Simulation summary

With DFT (r2SCAN), we obtain for HfTiAl in No. 194 a volume of the unit cell of 108.6 Å³ and a number of formula units Z of 2.

Calculations on β-NaFeO2-type lithium gallium disulfide with vdW-DF3-opt2 yield a cell volume of 319.5 Å³, a number of atoms in the cell of 16 and a volume per atom of 19.97 Å³.